First-principles data

[Pollmann-Büttner model on r2SCAN+rVV10, with the ions' screening] BaS₄Ta₂ (Pmm2): direct exciton binding energy including phonon screening = 0.0228 eV, radius of the direct exciton with lattice screening = 22.1 Å